Calculated properties

BeZnSe2 in Cc
functional: PBEsol
remark: doubtful: it relaxed to a cell whose proportions differ from the given one's by over 8%
unit cell volume: 624.3 Å³
number of formula units Z: 8

K4O(O2) in I4/mcm
functional: r2SCAN
unit cell volume: 565.0 Å³
number of atoms in the cell: 28

ZrSn2Se6 in P-3m1
functional: r2SCAN+D3(BJ)-ATM
unit cell volume: 236.5 Å³
number of formula units Z: 1
volume per atom: 26.28 Å³

BiCdSe2I in C2/m, no. 12
functional: optB86b-vdW
unit cell volume (20 atoms): 583.8 Å³
volume per atom: 29.19 Å³

Ni3Sb in P6_3/mmc, no. 194
functional: HSEsol
unit cell volume: 96.64 Å³
number of atoms in the cell: 8

Sr5CaAu6 in Immm, no. 71
functional: r2SCAN
unit cell volume (Z = 2): 645.1 Å³

SrPbO2 in P4mm
functional: r2SCAN+rVV10
unit cell volume: 69.87 Å³
number of formula units Z: 1
volume per atom: 17.47 Å³

RbKHgO2 in I4mm, no. 107
functional: r2SCAN
unit cell volume (10 atoms): 229.0 Å³
volume per atom: 22.90 Å³

YAsTe in Pnma, no. 62
functional: r2SCAN
unit cell volume: 305.5 Å³
number of formula units Z: 4
volume per atom: 25.46 Å³

Ba2GaO3Cl in P4/nmm, no. 129
functional: r2SCAN
unit cell volume: 248.5 Å³
number of formula units Z: 2

ferroelectric orthorhombic zirconium(IV) oxide
functional: rigid-ion Morse (force field)
unit cell volume (12 atoms): 137.0 Å³

LaMg2Zn2Ga2 in R-3m, no. 166
functional: r2SCAN
unit cell volume (hexagonal axes): 429.9 Å³
number of formula units Z: 3

Mg3ZnO4 in P-6m2, no. 187
functional: PET-OMAD-S (machine-learned potential)
unit cell volume (8 atoms): 89.21 Å³

Sn6SSe2Te3 in C2, no. 5
functional: PBE
unit cell volume: 725.5 Å³
number of formula units Z: 2

Pt9AuSn2 in P4/mmm, no. 123
functional: HSE06
unit cell volume (12 atoms): 192.1 Å³

Al2PSb in I-42d
functional: PBEsol
unit cell volume: 390.9 Å³
number of formula units Z: 4

Na3ScO3 in C2/m, no. 12
functional: r2SCAN
unit cell volume: 480.5 Å³
number of atoms in the cell: 28

V3In2Sn5 in C2/m, no. 12
functional: r2SCAN
unit cell volume (Z = 16): 3499 Å³

K2NaTa3O9 in P-3m1
functional: r2SCAN
unit cell volume (Z = 1): 188.4 Å³

Ga3Te2 in R3m, no. 160
functional: r2SCAN+rVV10
unit cell volume (hexagonal axes): 1019 Å³
number of atoms in the cell: 30
volume per atom: 33.97 Å³

niobium tetratelluride (NbTe4) in P4/mcc, no. 124
functional: r2SCAN
unit cell volume: 302.2 Å³
number of atoms in the cell: 10

La2NiGa3 in Pmm2
functional: PBEsol
unit cell volume (Z = 1): 129.5 Å³
volume per atom: 21.59 Å³

CoNiO3 in R-3
functional: PBEsol
unit cell volume (hexagonal axes, 30 atoms): 257.5 Å³

Ti5Ru in P4/mmm, no. 123
functional: r2SCAN
unit cell volume: 97.98 Å³
number of formula units Z: 1
volume per atom: 16.33 Å³